formula; space group; system; method; volume [Å³/atom]
O8SbTi3Zn2; R-3m, No. 166; +1% biaxial strain in the (10-10) plane; HSE; 11.5
ordered CrSn1.5Ge0.5; Amm2, No. 38; -; HSE; 17.1
C2Si2TaTi3; Pmm2, No. 25; -; HISS; 13.6
NiPdV4; Cmmm, No. 65; -; SevenNet-l3i5 (machine-learned potential); 13.3
Cd4SeSnTe4; Fmmm, No. 69; -; GGA-PBEsol; 26.8
Ag3Cu2; R-3m, No. 166; -; PET-OMat-S (machine-learned potential); 15.6
ordered In0.8Al0.2P0.6Sb0.4; Imm2, No. 44; -; GGA-PBEsol; 27.7
Cu4O4SSe; P-1, No. 2; -; r²SCAN+rVV10; 12.8
F2H5InN2; P21/c, No. 14; -; r²SCAN+rVV10; 8.8
SrCaMgS3; C2/c; -; PET-OMat-S (machine-learned potential); 23.1
Rb4Pa3US12; Im-3m; -; r²SCAN+rVV10; 28.5
C2Fe2La; I4/mmm, No. 139; -; GGA-PBEsol; 12.0